Computed values

formula & space group & functional & result \\
\hline
BaOs$_2$Si$_2$ & Fddd & DFT-r2SCAN & product of resistivity and electron mean free path along the least favourable axis 59.3 ×10⁻¹⁶ Ω m² \\
Ca$_2$MgNi$_3$Ge$_4$ & P$\bar{4}$m2 & DFT-r2SCAN & product of resistivity and electron mean free path along the least favourable axis 20.2 ×10⁻¹⁶ Ω m² \\
Ba3CaGa4 & C2/m & DFT-r2SCAN & product of resistivity and electron mean free path along the least favourable axis 60.6 ×10⁻¹⁶ Ω m²; degree of transport spin polarisation 14 % \\
Ta$_5$Al$_3$B & P6$_3$/mcm & DFT-r2SCAN & product of resistivity and electron mean free path along the least favourable axis 35.1 ×10⁻¹⁶ Ω m² \\